formula  space group  functional  result
BaAg2U2S7  I4/mmm  r²SCAN+rVV10  abs(m_spin) on U (SOC) 1.16 Bohr magnetons
CaIn2SiGe  C2/m  PBEsol  min. optical phonon freq. at Γ (imag. as negative) 48.12 cm-1
YInS3  P21/m, no. 11  r²SCAN+rVV10  total magnetic moment per atom 0.00 μ_B/atom
Cs2HgSe  Fm-3m, no. 225  r²SCAN+rVV10  total magnetic moment per atom 0.00 μ_B/atom